Compound  Symmetry  Method  Result
Ba2Pd2Zn  No. 15  r²SCAN  elastic stiffness C11 56.8 GPa; elastic stiffness C12 31.9 GPa; elastic stiffness C13 33.9 GPa; elastic stiffness C22 63.6 GPa; elastic stiffness C23 35.9 GPa; elastic stiffness C33 65.3 GPa
Sc5As4Se  No. 87  r²SCAN  elastic stiffness C16 16.3 GPa
Hf4FeCuP2  Pm  r²SCAN  elastic stiffness C11 305 GPa; elastic stiffness C12 101 GPa; elastic stiffness C13 87.4 GPa; elastic stiffness C22 261 GPa; elastic stiffness C23 126 GPa; elastic stiffness C33 235 GPa
Ag3Zn3Ga2  No. 12  r²SCAN  elastic stiffness C46 -10.9 GPa